Simulation summary

Crystal; Space group; Functional; Result
zinc-blende ZnSe; F-43m, No. 216; MACE-MPA-0+D3(BJ) (machine-learned potential); unit cell volume (Z = 4) 182.6 Å³
In2AlSb3; I-4m2; PBEsol; "unit cell volume (12 atoms) 393.0 Å³; volume per atom 32.75 Å³"